Simulation summary

Task: estimate the r2SCAN+rVV10 with HSE06 band edges result for a film of P-3m1 HfSe2(0001) on C2/c Bi2Ti4O11(20-1).
Answer: valence band discontinuity ΔE_v (positive if higher in the film) 0.833 eV and conduction band discontinuity ΔE_c (positive if higher in the film) -1.73 eV

Q: What does r2SCAN+rVV10 with HSE06 band edges give for P42/nmc HfO2(100) on F-43m BN(110)?
A: The valence band discontinuity ΔE_v (positive if higher in the film) is -1.58 eV and the conduction band discontinuity ΔE_c (positive if higher in the film) is -1.07 eV.

Q: What does r2SCAN+rVV10 with dielectric-dependent hybrid r2SCAN band edges give for a film of F-43m CuBr(110) on P-4m2 Ga2AsP(100) [zincblende (110)], fit 3 (remark: this method missed its lab check)?
A: The valence band discontinuity ΔE_v (positive if higher in the film) is -0.66 eV and the conduction band discontinuity ΔE_c (positive if higher in the film) is 0.17 eV.

Task: estimate the r2SCAN+rVV10 with HSE06 band edges result for a film of P63/mmc WSe2(0001) on R-3 Ba2BiSbO6(11-20).
Answer: valence band discontinuity ΔE_v (positive if higher in the film) 0.634 eV and conduction band discontinuity ΔE_c (positive if higher in the film) -0.652 eV

Task: estimate the r2SCAN+rVV10 with HSE06 band edges result for a film of Fd-3m Si(111) on R-3m RbErO2(10-14) (remark: 4f levels left out).
Answer: valence band discontinuity ΔE_v (positive if higher in the film) 2.25 eV and conduction band discontinuity ΔE_c (positive if higher in the film) -1.73 eV

Task: estimate the r2SCAN+rVV10 with HSE06 band edges result for a film of P3121 Se(10-10) on Cmcm BaPdS2(010).
Answer: valence band discontinuity ΔE_v (positive if higher in the film) -0.14 eV and conduction band discontinuity ΔE_c (positive if higher in the film) 0.23 eV

Q: What does r2SCAN+rVV10 with HSE06 band edges give for a film of P-31m BaSb2O6(11-20) on I-42m Cu2ZnSiTe4(001)?
A: The valence band discontinuity ΔE_v (positive if higher in the film) is -3.94 eV and the conduction band discontinuity ΔE_c (positive if higher in the film) is 0.05 eV.

Q: What does r2SCAN+rVV10 with HSE06 band edges give for a film of P-3m1 MgBr2(0001) on P21/m ZrS3(001)?
A: The valence band discontinuity ΔE_v (positive if higher in the film) is -1.26 eV and the conduction band discontinuity ΔE_c (positive if higher in the film) is 2.24 eV.

Task: estimate the r2SCAN+rVV10 with HSE06 band edges result for a film of Fm-3m Na2S(111) on P63mc CdS(10-10).
Answer: valence band discontinuity ΔE_v (positive if higher in the film) -0.57 eV and conduction band discontinuity ΔE_c (positive if higher in the film) 0.82 eV

Q: What does r2SCAN+rVV10 with HSE06 band edges give for Cmcm Sr3Sn2O7(100) on F-43m AlAs(100)?
A: The valence band discontinuity ΔE_v (positive if higher in the film) is -3.04 eV and the conduction band discontinuity ΔE_c (positive if higher in the film) is -0.89 eV.

Q: What does r2SCAN+rVV10 with HSE06 band edges give for a film of Fm-3m CaF2(110) on R-3m RbLaO2(10-14), fit 2?
A: The valence band discontinuity ΔE_v (positive if higher in the film) is -3.41 eV and the conduction band discontinuity ΔE_c (positive if higher in the film) is 1.34 eV.

Task: estimate the HSE result for a film of I-42d ZnGeAs2(110) on F-43m AlAs(110) (remark: not checked against measurements).
Answer: valence band discontinuity ΔE_v (positive if higher in the film) 0.61 eV and conduction band discontinuity ΔE_c (positive if higher in the film) -0.32 eV